- Tl2Ag2F7 in Cmmm: r²SCAN optical absorption per unit volume of a small spherical particle in water between 400 and 700 nm 8.7 μm²/μm³, optical absorption per unit volume of a small spherical particle in water between 700 and 1350 nm 23 μm²/μm³
- Y4Ga2Te in I-42d: r²SCAN optical absorption per unit volume of a small spherical particle in water between 400 and 700 nm 19 μm²/μm³, optical absorption per unit volume of a small spherical particle in water between 700 and 1350 nm 6.5 μm²/μm³
- Ni2PdZn8 in Cmmm: r²SCAN optical absorption per unit volume of a small spherical particle in water between 400 and 700 nm 20 μm²/μm³, optical absorption per unit volume of a small spherical particle in water between 700 and 1350 nm 3.9 μm²/μm³
- Y6CTe3Se2 in C2/m: r2SCAN+rVV10 optical absorption per unit volume of a small spherical particle in water between 400 and 700 nm 14 μm²/μm³, optical absorption per unit volume of a small spherical particle in water between 700 and 1350 nm 13 μm²/μm³
- Ca3Pt2 in P-3m1: r²SCAN optical absorption per unit volume of a small spherical particle in water between 400 and 700 nm 23 μm²/μm³, optical absorption per unit volume of a small spherical particle in water between 700 and 1350 nm 7.0 μm²/μm³
- Y3Pd2Ge4 in C2/m: r²SCAN optical absorption per unit volume of a small spherical particle in water between 400 and 700 nm 14 μm²/μm³, optical absorption per unit volume of a small spherical particle in water between 700 and 1350 nm 6.1 μm²/μm³
- Mg3InGa3 in C2/m: r²SCAN optical absorption per unit volume of a small spherical particle in water between 400 and 700 nm 7.8 μm²/μm³, optical absorption per unit volume of a small spherical particle in water between 700 and 1350 nm 2.9 μm²/μm³
- YNiSn2 in Cmcm: r²SCAN optical absorption per unit volume of a small spherical particle in water between 400 and 700 nm 14 μm²/μm³, optical absorption per unit volume of a small spherical particle in water between 700 and 1350 nm 5.9 μm²/μm³
- ScMgSn4 in I4/mcm: r²SCAN optical absorption per unit volume of a small spherical particle in water between 400 and 700 nm 13 μm²/μm³, optical absorption per unit volume of a small spherical particle in water between 700 and 1350 nm 4.1 μm²/μm³
- Y12Zn6Sn in Im-3: r²SCAN optical absorption per unit volume of a small spherical particle in water between 400 and 700 nm 23 μm²/μm³, optical absorption per unit volume of a small spherical particle in water between 700 and 1350 nm 6.0 μm²/μm³
- Sc2Ni12P7 in P-6: r²SCAN optical absorption per unit volume of a small spherical particle in water between 400 and 700 nm 17 μm²/μm³, optical absorption per unit volume of a small spherical particle in water between 700 and 1350 nm 6.1 μm²/μm³
- Ca2Au6Ge3 in P-62m: r²SCAN optical absorption per unit volume of a small spherical particle in water between 400 and 700 nm 23 μm²/μm³, optical absorption per unit volume of a small spherical particle in water between 700 and 1350 nm 4.4 μm²/μm³
- BaAuSb in P63/mmc: r2SCAN+rVV10 optical absorption per unit volume of a small spherical particle in water between 400 and 700 nm 15 μm²/μm³, optical absorption per unit volume of a small spherical particle in water between 700 and 1350 nm 2.1 μm²/μm³
- Hf2AsPS2 in Imm2: r²SCAN optical absorption per unit volume of a small spherical particle in water between 400 and 700 nm 6.9 μm²/μm³, optical absorption per unit volume of a small spherical particle in water between 700 and 1350 nm 6.2 μm²/μm³
- CaLa4P5 in Immm: r2SCAN+rVV10 optical absorption per unit volume of a small spherical particle in water between 400 and 700 nm 13 μm²/μm³, optical absorption per unit volume of a small spherical particle in water between 700 and 1350 nm 9.0 μm²/μm³
- CeNi2Sn2 in I4/mmm: r²SCAN optical absorption per unit volume of a small spherical particle in water between 400 and 700 nm 18 μm²/μm³, optical absorption per unit volume of a small spherical particle in water between 700 and 1350 nm 9.2 μm²/μm³
- Sc3Mg3Pd2Au in P-62m: r²SCAN optical absorption per unit volume of a small spherical particle in water between 400 and 700 nm 26 μm²/μm³, optical absorption per unit volume of a small spherical particle in water between 700 and 1350 nm 5.0 μm²/μm³
- Y6AsP2Te3 in C2/m: r2SCAN+rVV10 optical absorption per unit volume of a small spherical particle in water between 400 and 700 nm 11 μm²/μm³, optical absorption per unit volume of a small spherical particle in water between 700 and 1350 nm 14 μm²/μm³
- SnBi3Sb4 in Amm2: r2SCAN+rVV10 optical absorption per unit volume of a small spherical particle in water between 400 and 700 nm 6.4 μm²/μm³, optical absorption per unit volume of a small spherical particle in water between 700 and 1350 nm 1.7 μm²/μm³
- ordered W0.5Mo0.5Te0.5SeS0.5 in P3m1: r2SCAN+rVV10 optical absorption per unit volume of a small spherical particle in water between 400 and 700 nm 5.9 μm²/μm³, optical absorption per unit volume of a small spherical particle in water between 700 and 1350 nm 0.71 μm²/μm³
- Zn2SiAs3 in Imm2: r²SCAN optical absorption per unit volume of a small spherical particle in water between 400 and 700 nm 11 μm²/μm³, optical absorption per unit volume of a small spherical particle in water between 700 and 1350 nm 4.8 μm²/μm³
- Mg2PtZn in I-4m2: r²SCAN optical absorption per unit volume of a small spherical particle in water between 400 and 700 nm 17 μm²/μm³, optical absorption per unit volume of a small spherical particle in water between 700 and 1350 nm 5.1 μm²/μm³
- ordered Ba0.5Ca0.5Pt4B in P6/mmm: r²SCAN optical absorption per unit volume of a small spherical particle in water between 400 and 700 nm 15 μm²/μm³, optical absorption per unit volume of a small spherical particle in water between 700 and 1350 nm 4.5 μm²/μm³
- Cu5Au5Zn2 in C2/m: r²SCAN optical absorption per unit volume of a small spherical particle in water between 400 and 700 nm 29 μm²/μm³, optical absorption per unit volume of a small spherical particle in water between 700 and 1350 nm 1.4 μm²/μm³